Simulation summary

Q: What does DFT-PBEsol give for LuNbS4 (C2/c, monoclinic)?
A: The mean atomic volume is 20 Å³ per atom.